Calculated properties

With PET-OMat-S (machine-learned potential), we obtain for cesium trichlorogermanate (CsGeCl₃) in P2₁/m a unit-cell volume of 379.9 Å³, a number of atoms in the cell of 10 and a volume per atom of 37.99 Å³.
Calculations on gallium monophosphide (GaP) in P4/mmm with GGA-PBEsol yield a unit-cell volume (Z = 1) of 31.69 Å³.
With r²SCAN, we obtain for HgZn₄Te₅ in I-4m2 a unit-cell volume of 597.2 Å³ and a number of formula units Z of 2.
Calculations on Rb2TlBO3 in P213 with r²SCAN yield a unit-cell volume (28 atoms) of 565.9 Å³.
Calculations on bcc elemental rubidium with GGA-PBEsol yield a unit-cell volume (2 atoms) of 172.1 Å³.
With GGA-PBEsol, we obtain for SrCu₂Al₃ in P6/mmm a unit-cell volume (Z = 1) of 105.7 Å³.
Calculations on Pd₉In in P4/m with GGA-PBE yield a unit-cell volume (10 atoms) of 157.4 Å³.
With PET-OMat-S (machine-learned potential), we obtain for LiZrRhPb in F-43m a unit-cell volume (Z = 4) of 283.0 Å³ and a volume per atom of 17.69 Å³.
With EAM (force field), we obtain for Pd₅Al₃ in Cmmm (remark: doubtful: it relaxed to a cell whose proportions differ from the given one's by over 8%) a unit-cell volume of 246.6 Å³, a number of formula units Z of 2 and a volume per atom of 15.41 Å³.
Calculations on NbFe₂Rh₃ in P4/mmm with r²SCAN yield a unit-cell volume of 331.2 Å³, a number of atoms in the cell of 24 and a volume per atom of 13.80 Å³.
With GGA-PBEsol, we obtain for K₂ICl in P4/mmm a unit-cell volume (4 atoms) of 150.7 Å³.
Calculations on BaAg₃Al₂ in P6/mmm with r²SCAN yield a unit-cell volume of 131.1 Å³ and a number of atoms in the cell of 6.
With r²SCAN+U, we obtain for NaMn₄O₈ in C2/m a unit-cell volume (26 atoms) of 327.3 Å³.
Calculations on Cu₂NiF₆ in C2/m with r²SCAN+U yield a unit-cell volume of 200.9 Å³, a number of formula units Z of 2 and a volume per atom of 11.16 Å³.
Calculations on perovskite RbMnF3 in Pm-3m with r²SCANh yield a unit-cell volume (5 atoms) of 75.20 Å³.
With PET-MAD-S 1.6+D3(BJ) (machine-learned potential), we obtain for K5NaTe3 in P-62m a unit-cell volume of 370.1 Å³ and a number of atoms in the cell of 9.